Calculated properties

We ran r²SCAN+U on defect antifluorite CoLi6O4 and found that its ab-plane effective electron mass is 3.2 m_0 and its electron effective mass along the c axis is 3.8 m_0.
We ran r²SCAN+rVV10 on PtGeO4 (C2/m) and found that its electron effective mass at 4° from the c axis is 0.37 m_0, its electron effective mass along b is 0.89 m_0 and its electron effective mass m* along a direction tilted 4° from the reciprocal axis a* is 2.2 m_0.
We ran r²SCAN+rVV10 on Ra2Cu2PuSe5 (C2/m) and found that its effective electron mass at 10° to the ab-plane normal is 2.0 m_0, its m_e* at 10° from a is 12 m_0 and its electron effective mass along b is 12 m_0.
When Mg6ZnVO8 (P4/mmm) is calculated with r²SCAN+U, the ab-plane effective electron mass is 0.37 m_0 and the electron effective mass along the c axis is 0.41 m_0.